Calculated properties

We ran DFT-r2SCAN on rhombohedral TlYIn₂O₆ in R3 and found that its distance to the next valence band is 0.00 eV.

When orthorhombic Hf₆CoPt₂ in Amm2 is calculated with DFT-r2SCAN, the calculated band gap with spin-orbit coupling is 0.00 eV.

When a C_Al-C_Al pair in corundum (alumina) is calculated with DFT-HSE06 (remark: C_Al–C_Al(-4) may not be converged), the metastable transition level above valence band (-3/-4) is 5.90 eV, the metastable transition level below conduction band (-3/-4) is 2.20 eV, the metastable transition level above valence band (-4/-5) is 7.75 eV and the metastable transition level below conduction band (-4/-5) is 0.36 eV.

We ran DFT-r2SCAN on Pt5SiBi in P4/mmm and found that its nearest neighbours (Pt–Si) is 2.45 Å and its nearest neighbours (Pt–Bi) is 2.82 Å.

When the (10-110) surface of Ca4MgTe5 in R-3m (ending in Ca4MgTe5 over Ca4MgTe5, from the bulk band edges) is calculated with r2SCAN+rVV10, the surface ionization energy is 4.72 eV.

We ran DFT-HSE06 on a (100) film of Nb8V2Mo (about 8 Å thick (on the ordered crystal's own axes), with Ti for the outermost V) and found that its density of states within about 0.2 eV of the Fermi level is 0.878 states/eV per atom.

We ran r2SCAN-L on the point defect Se_Te (next to 4 Hg) in orthorhombic MgCd₂Hg₂Te₅ in F222 (substituted fraction x = 1/15) (remark: doubtful: it includes the strain energy of another functional's geometry) and found that its substitution energy is -0.07 eV.

When cubic zinc indium sulfide in Fd3̄m is calculated with DFT-r2SCAN, the strongest infrared line is 216 cm-1, the strongest infrared line's intensity is 2218 km/mol, the total infrared intensity is 2944 km/mol and the highest polar longitudinal frequency is 335 cm-1.

When orthorhombic PtGeS in Pca2₁ is calculated with r2SCAN+SOC (remark: The undoped crystal's own electrons and holes change the coefficient by 10 μV/K or more up to 10¹⁸ per cm³ at 900 K, and the second set's often at heavier doping and lower temperature too. Those values hang on the gap, and on giving electrons and holes the same relaxation time. r2SCAN usually makes a gap too narrow. HSE06 gives these bands a gap of 1.39 eV), the undoped Seebeck coefficient (a, 600 K) is -303 μV/K, the undoped Seebeck coefficient (a, 900 K) is -192 μV/K, the undoped Seebeck coefficient (b, 600 K) is -26 μV/K, the undoped Seebeck coefficient (b, 900 K) is -16 μV/K, the undoped Seebeck coefficient (c, 600 K) is -456 μV/K and the undoped Seebeck coefficient (c, 900 K) is -294 μV/K.

When BaAg2Se2 in P-3m1 is calculated with HSE06+SOC, the undoped conductivity over relaxation time (900 K) is 0.00035 ×10¹⁸ per Ω m s.

When Fm-3m LaSe(100) on P6222 NbGe2(0001) is calculated with r2SCAN+rVV10, the work of separation is 2.07 J/m², the shortest distance across is 2.82 Å and the contact potential is -1.95 eV.

We ran DFT-r2SCAN on monoclinic barium platinate in C2/m and found that its volume is 14.6 Å³/atom.

We ran DFT-r2SCAN on monoclinic V₃Sb₂ in C2/m and found that its volume is 18.7 Å³/atom.

In the lab, unstrained AuSn (B8_1, P63/mmc) shows a band gap of 0 eV (a metal, no gap). When yuanjiangite (AuSn) (+1% (0001) biaxial strain) is calculated with HSEsol, the calculated band gap is 0.00 eV.

When SrRhSi in P4/nmm is calculated with SevenNet-0 (machine-learned potential) (remark: doubtful: it relaxed to a cell whose proportions differ from the given one's by over 8%), the shear modulus (Hill average) is 20.46 GPa, the Young's modulus (Hill average) is 52.46 GPa, the elastic constant C11 is 100.3 GPa, the elastic constant C12 is 48.80 GPa, the elastic constant C13 is 28.36 GPa and the elastic constant C33 is 31.29 GPa.

When monoclinic Mn₂SiGe in P2₁ (-0.8% (001) biaxial strain) is calculated with PET-OMat-S (machine-learned potential), the energy relative to the unstrained cell is 1.281 meV/atom and the mean in-plane stress, positive in tension is -2.150 GPa.

We ran DFT-r2SCAN on tetragonal Ti₂CuAl in P4/mmm and found that its plasma frequency is 3.34 eV, its rms Fermi velocity is 3.51 ×10⁵ m/s, its resistivity times mean free path is 16.8 ×10⁻¹⁶ Ω m², its lowest plasma frequency is 2.96 eV, its highest plasma frequency is 3.51 eV and its resistivity times mean free path along best axis is 15.5 ×10⁻¹⁶ Ω m².

When orthorhombic Y₃Pd₅ in Cmcm is calculated with DFT-r2SCAN, the reflectance (450 nm) is 47 %, the reflectance (550 nm) is 47 %, the reflectance (633 nm) is 51 % and the reflectance (650 nm) is 51 %.

When rhombohedral Nd₂SnI₂ in R3̄m is calculated with HISS (remark: 4f levels left out), the calculated band gap by HISS is 0.40 eV and the calculated excess of the least direct gap over the band gap by HISS is 0.42 eV.

We ran DFT-PBEsol on orthorhombic MgTa₂Se₄ in Pnnm and found that its transverse speed of sound in a polycrystal is 2.416 km/s and its elastic Debye temperature is 293.8 K.

When orthorhombic K₂CoTiS₄ in Fddd is calculated with r2SCAN+rVV10 shifted to the HSE06 gap, the calculated onset above band gap is 0.00 eV, the onset of direct absorption at 10 per μm is 2.99 eV, the direct absorption at 589 nm is 0.00 per μm and the efficiency of an ideal solar cell 0.5 μm thick by direct absorption is 8.1 %.

When Y6RuS4 in Cmcm is calculated with DFT-r2SCAN, the plasma frequency is 2.17 eV, the rms Fermi velocity is 3.11 ×10⁵ m/s, the resistivity times mean free path is 35.8 ×10⁻¹⁶ Ω m², the lowest plasma frequency is 1.64 eV, the highest plasma frequency is 2.62 eV and the resistivity times mean free path along best axis is 26.0 ×10⁻¹⁶ Ω m².

We ran r2SCAN+U on β′-MoO3 in P21/c and found that its share of the heat-carrying phonons' scattering that is by four-phonon collisions at 300 K by the Boltzmann equation in r2SCAN+U is 9.8 % and its rise in the lattice thermal conductivity in r2SCAN+U at 300 K with one isotope of each element is 0.6 %.

We ran r2SCAN+rVV10 on monoclinic RbTaCl₆ in C2/c (for T = 300 K) and found that its median free path (heat carriers) is 5.5 nm, its median speed (heat carriers) is 1.4 km/s and its median lifetime (heat carriers) is 3.7 ps.